We ran r2SCAN+U+rVV10 shifted to the HSE06 gap on triclinic TiKBr3 (No. 1) and found that its computed excess of the optical onset over the energy gap is 1.09 eV, its absorption threshold for vertical transitions at α = 10 μm⁻¹ is 4.32 eV, its α at 589 nm (direct transitions only) is 0.00 per μm and its ideal solar cell efficiency for a 0.5 μm thick absorber with direct absorption only is 1.8 %.